r2SCAN predicts that Sr2Au2Ga [C2/c] has a main component Vzz of the EFG tensor at Sr of 4.31 ×10²¹ V/m², a Sr quadrupolar asymmetry parameter ηQ of 0.85, an absolute value of the nuclear quadrupole coupling constant of strontium of 31.8 MHz, a highest NQR transition frequency for Sr of 4.98 MHz, a main component Vzz of the EFG tensor at Ga of -1.02 ×10²¹ V/m² and a Ga quadrupolar asymmetry parameter ηQ of 0.82.

r2SCAN gives LiAc2InS5 [Cmc2_1, no. 36] a main component Vzz of the EFG tensor at Li of -0.069 ×10²¹ V/m², a Li quadrupolar asymmetry parameter ηQ of 0.66, an absolute value of the nuclear quadrupole coupling constant of lithium of 0.067 MHz, a highest NQR transition frequency for Li of 0.036 MHz, a main component Vzz of the EFG tensor at In of 2.78 ×10²¹ V/m² and an In quadrupolar asymmetry parameter ηQ of 0.48.

r2SCAN predicts that YClF2 [Cmcm, no. 63] has a main component Vzz of the EFG tensor at Y of 8.15 ×10²¹ V/m², an Y quadrupolar asymmetry parameter ηQ of 0.07, a main component Vzz of the EFG tensor at Cl of -7.88 ×10²¹ V/m², a Cl quadrupolar asymmetry parameter ηQ of 0.80, an absolute value of the nuclear quadrupole coupling constant of chlorine of 15.6 MHz and a highest NQR transition frequency for Cl of 8.57 MHz.

r2SCAN gives Hf3Pd2CuAl3 [P-62m] a main component Vzz of the EFG tensor at Hf of 11.5 ×10²¹ V/m², a Hf quadrupolar asymmetry parameter ηQ of 0.53, an absolute value of the nuclear quadrupole coupling constant of hafnium of 938 MHz, a highest NQR transition frequency for Hf of 195 MHz, a main component Vzz of the EFG tensor at Pd of 6.87 ×10²¹ V/m² and a Pd quadrupolar asymmetry parameter ηQ of 0.00.